First-principles data

crystal; space group; theory; volume-normalised absorption cross-section of a small spherical particle in water over 400–700 nm [μm²/μm³]; volume-normalised absorption cross-section of a small spherical particle in water over 700–1350 nm [μm²/μm³]
La4BiSb2Se; P2/m, #10; r²SCAN+rVV10; 11; 3.4
ZrPt9Sn2; P4/mmm; r²SCAN; 8.8; 2.5